r²SCAN+rVV10 run on C5H10ErNO8(1 0 -2) slab (No. 4), terminated by H (out of HO), with H, O (out of 3 O), H2N (out of H4NO), a half-occupied layer of C, CH, H, H (out of CHO), O (out of HO2), HO (out of HO2), CO (out of CHO), a half-occupied layer of C, H2O (out of H4NO), 2 O (out of 3 O), Er, C, O (out of HO) and HO beneath, from the bulk band edges (remark: 4f levels left out) finished: surface ionization energy = 6.7 eV
r²SCAN + SOC run on C9H10Br2N2O3 (No. 2) finished: valence spin splitting = 0.00 meV, valence spin splitting coefficient α = 0.00 eV Å, conduction spin splitting = 0.00 meV, conduction spin splitting coefficient α = 0.00 eV Å
PET-OMAD-S+D3(BJ) (machine-learned potential) run on alpha-O2Pb, -0.5% uniaxial strain parallel to [100] finished: lowest optical phonon at the zone centre (negative if imaginary) = 69.31 cm⁻¹
r2SCAN run on ScMgNi4 (F-43m) finished: interband ε2 (3 eV) = 12, interband ε2 (5 eV) = 8.0